DFT results

* GaPO2S2 (P1): r2SCAN hole mass along an axis tilted 4° from [101] 0.79 mₑ, hole effective mass at 13° from the normal to the ac plane 1.8 mₑ, hole mass along an axis tilted 13° from [10−1] 2.9 mₑ
* C24H20O10S2 (P-1): r²SCAN+rVV10 effective hole mass parallel to a 13 mₑ
* Na2IrH7 (C2/c): r²SCAN+rVV10 effective mass of holes at 9° to the c-axis 1.0 mₑ, mh* (9° from a*) 2.4 mₑ, effective hole mass parallel to b 5.0 mₑ
* KHgBr2Cl (P2_1/m): r²SCAN+rVV10 effective hole mass parallel to b 2.0 mₑ, hole effective mass mh* at 12° from the (001) normal 2.0 mₑ, effective mass of holes at 12° to the a-axis 3.5 mₑ
* Tl2Bi2NpS6 (C2/m): r²SCAN+rVV10 hole mass along an axis tilted 18° from [10−1] 0.99 mₑ, effective hole mass parallel to b 1.5 mₑ, hole mass along an axis tilted 12° from [101] 5.9 mₑ
* CrCmO4Cl (C2/m): r2SCAN hole effective mass along c 0.68 mₑ
* C10H26Co3N4O20P4 (P-1): r²SCAN+U+rVV10 effective mass of holes at 25° to the a-axis 7.4 mₑ, hole mass along an axis tilted 5° from [10−1] 14 mₑ
* RbAuSe2 (P4/mbm): r²SCAN+rVV10 hole effective mass in the ab plane 2.5 mₑ, hole effective mass along c 3.4 mₑ
* indium sulfide (In2S3) (Cc): r²SCAN+rVV10 effective mass of holes at 9° to the c-axis 0.48 mₑ, effective hole mass parallel to b 3.8 mₑ, mh* (9° from a*) 6.5 mₑ
* Fr3NaMn2Cl8 (P-3m1): r²SCAN+U+rVV10 hole effective mass in the ab plane 3.5 mₑ
* Zn3PI3 (Pm): r²SCAN+rVV10 effective hole mass parallel to b 0.66 mₑ, hole effective mass along c 1.1 mₑ, effective hole mass parallel to a 1.9 mₑ
* bismuth scandate (BiScO3) (R-3): r2SCAN hole effective mass in the ab plane 2.1 mₑ, hole effective mass along c 1.2 mₑ
* NaAgHgCl4 (Imma): r²SCAN+rVV10 hole effective mass along c 2.9 mₑ, effective hole mass parallel to a 2.9 mₑ, effective hole mass parallel to b 5.7 mₑ
* Ac3CmZr4O14 (R-3m): r2SCAN hole effective mass in the ab plane 7.0 mₑ, hole effective mass along c 39 mₑ
* C8H9CuN5O3S (P-1): r²SCAN+rVV10 hole mass along an axis tilted 12° from [110] 1.4 mₑ, hole mass along an axis tilted 19° from [1−10] 2.6 mₑ
* K2InSi4O10(OH) (P2_1/m): r2SCAN effective hole mass parallel to b 3.6 mₑ, effective mass of holes at 2° to the c-axis 14 mₑ
* Al2Sn2Se5 (C2/m): r²SCAN+rVV10 effective hole mass parallel to a 0.40 mₑ, effective hole mass parallel to b 1.3 mₑ
* Sc2(TeO3)3 (Pnma): r2SCAN effective hole mass parallel to a 1.2 mₑ, hole effective mass along c 28 mₑ, effective hole mass parallel to b 32 mₑ
* C12H18Au2CuN6 (P21): r²SCAN+rVV10 effective hole mass parallel to b 36 mₑ
* K3Zn2CoF9 (P-3m1): r²SCAN+U hole effective mass in the ab plane 42 mₑ
* NaLiSbCl6 (P-31c): r²SCAN+rVV10 hole effective mass in the ab plane 13 mₑ
* La2GeTaN5 (Cmc21): r2SCAN effective hole mass parallel to b 0.84 mₑ, effective hole mass parallel to a 2.6 mₑ, hole effective mass along c 2.6 mₑ
* Zr2ON2 (P1): r2SCAN hole effective mass at 39° from the normal to the ac plane 0.95 mₑ, hole effective mass mh* at 23° from the (001) normal 2.0 mₑ, effective mass of holes at 39° to the a-axis 5.0 mₑ
* BaMn2(PO4)2 (R-3): r²SCAN+U hole effective mass in the ab plane 5.7 mₑ